Calculated properties

With DFT (PBEsol), we obtain for Ni8Al (I4/mmm) (on the lattice of Cr8Al) a net moment of 0.18 μB/atom. Calculations on VZrGe (I4/mmm, no. 139) with DFT (r2SCAN) yield a net moment of 0.00 μB/atom. With DFT (PBEsol), we obtain for iron disilicide (I4/mcm, no. 140) (remark: not the ground state) a net moment of 0.29 μB/atom. Calculations on ZnCoPb2O2Se2 (P3m1, no. 156) with PBEsol+SOC (remark: not the ground state) yield a net moment of 0.36 μB/atom. Calculations on B2 MnPd (Pm-3m) (-2% biaxial strain in the (110) plane) with r2SCAN+rVV10 (remark: not the ground state) yield a net moment of 2.28 μB/atom. With r2SCAN+U, we obtain for Fe2La2O7 (Fd-3m, no. 227) a net moment of 0.73 μB/atom. With DFT (r2SCAN), we obtain for Fe8AuB8 (Pmmn) (remark: the magnetic order is undecided) a net moment of 0.92 μB/atom. With DFT (r2SCAN), we obtain for Ni6PtSb (Fm-3m) a net moment of 0.45 μB/atom. Calculations on chalcopyrite lithium gallium telluride (I-42d, no. 122) with HSE06+D3 yield a net moment of 0.00 μB/atom. With DFT (r2SCAN), we obtain for Mn2InGa (P4/mmm) a net moment of 1.80 μB/atom. Calculations on In7Nb2N (P-3m1, no. 164) with DFT (r2SCAN) yield a net moment of 0.00 μB/atom. Calculations on Sn3In3Cd2O12 (I2_13, no. 199) with DFT (r2SCAN) yield a net moment of 0.00 μB/atom. Calculations on strontium ferromolybdate (P4/mmm, no. 123) with rev-vdW-DF2 yield a net moment of 0.33 μB/atom. In experiments on Sr2FeMoO6 (tetragonal double perovskite, I4/m), the saturation moment per atom is 0.326 μB (5 K, 11.69% Fe/Mo antisite defects). Calculations on cobalt metastannate (R-3, no. 148) (uniaxial strain ∥ [0001]: -2%) with hybrid DFT (HSE06) yield a net moment of 0.60 μB/atom. Calculations on ordered Zr0.5Ti0.5 (Pnma, no. 62) with DFT (r2SCAN) yield a net moment of 0.00 μB/atom. Calculations on Tl3Rh2NpSe6 (C2/m) with DFT (r2SCAN) yield a net moment of 0.00 μB/atom.